- Rb2KIrH6 (rubidium potassium iridium hydride) (Fm-3m, cubic): DFT (r2SCAN) nearest-neighbour bond length d(Ir–H) 1.68 Å, nearest-neighbour bond length d(K–H) 2.59 Å, nearest-neighbour bond length d(Rb–H) 3.06 Å
- Sc-Cu-Zn compound Sc2Cu2Zn (P4/mbm, tetragonal): DFT (r2SCAN) closest Cu–Cu contact distance 2.47 Å, nearest-neighbour bond length d(Sc–Cu) 2.63 Å, nearest-neighbour bond length d(Cu–Zn) 2.76 Å
- Ag-Zn-Al compound Ag7Zn3Al2 (P-1, triclinic): DFT (r2SCAN) nearest-neighbour bond length d(Ag–Zn) 2.61 Å, closest Zn–Zn contact distance 2.64 Å, nearest-neighbour bond length d(Ag–Al) 2.66 Å, closest Ag–Ag contact distance 2.78 Å
- Sr6FeIr2O12 (strontium iron iridium oxide) (C2/m, monoclinic): r²SCAN+U nearest-neighbour bond length d(Ir–O) 1.94 Å, nearest-neighbour bond length d(Fe–O) 1.98 Å, nearest-neighbour bond length d(Sr–O) 2.43 Å
- Y2Au3In (Fmmm): DFT (r2SCAN) nearest-neighbour bond length d(Au–In) 2.70 Å, nearest-neighbour bond length d(Y–Au) 3.21 Å
- RbPHSe3 (C2/m, monoclinic): r²SCAN+rVV10 nearest-neighbour bond length d(H–Se) 1.76 Å, nearest-neighbour bond length d(P–Se) 2.14 Å, nearest-neighbour bond length d(Rb–Se) 3.59 Å
- Hf3MnPt12 (P4/mmm): DFT (r2SCAN) nearest-neighbour bond length d(Hf–Pt) 2.78 Å, nearest-neighbour bond length d(Mn–Pt) 2.79 Å, closest Pt–Pt contact distance 2.79 Å
- Ca2LuSe3 (calcium lutetium selenide) (P-3m1, trigonal): DFT (r2SCAN) nearest-neighbour bond length d(Lu–Se) 2.84 Å, nearest-neighbour bond length d(Ca–Se) 2.92 Å
- Zr-Mn-Ir compound Zr3MnIr2 (Cmmm, orthorhombic): DFT (r2SCAN) nearest-neighbour bond length d(Zr–Mn) 2.76 Å, nearest-neighbour bond length d(Zr–Ir) 2.83 Å
- scheelite-type NaLaW2O8 (I-4, tetragonal): DFT (r2SCAN) nearest-neighbour bond length d(W–O) 1.79 Å, nearest-neighbour bond length d(La–O) 2.49 Å, nearest-neighbour bond length d(Na–O) 2.52 Å
- Ca-Ir-Pd-Ga compound Ca2IrPd3Ga4 (P-4m2, tetragonal): DFT (r2SCAN) nearest-neighbour bond length d(Pd–Ga) 2.48 Å, nearest-neighbour bond length d(Ir–Ga) 2.49 Å, nearest-neighbour bond length d(Ca–Ga) 3.23 Å
- Hf4GaGeC2 (P-6m2, hexagonal): DFT (r2SCAN) nearest-neighbour bond length d(Hf–C) 2.27 Å, nearest-neighbour bond length d(Hf–Ge) 2.86 Å, nearest-neighbour bond length d(Hf–Ga) 2.92 Å
- rhombohedral PrMn7O12: r²SCAN+U nearest-neighbour bond length d(Mn–O) 1.94 Å, nearest-neighbour bond length d(Pr–O) 2.64 Å
- TaNi14Si (tantalum nickel silicide) (P4/mmm, tetragonal): DFT (r2SCAN) closest Ni–Ni contact distance 2.44 Å, nearest-neighbour bond length d(Ni–Si) 2.48 Å, nearest-neighbour bond length d(Ta–Ni) 2.50 Å
- LaMoF6 (lanthanum molybdenum fluoride) (C2/m, monoclinic): r²SCAN+U nearest-neighbour bond length d(Mo–F) 2.04 Å, nearest-neighbour bond length d(La–F) 2.42 Å
- Sr-La-Sn compound SrLa2Sn9 (P4/mmm, tetragonal): DFT (r2SCAN) nearest-neighbour bond length d(La–Sn) 3.39 Å, closest Sn–Sn contact distance 3.39 Å, nearest-neighbour bond length d(Sr–Sn) 3.39 Å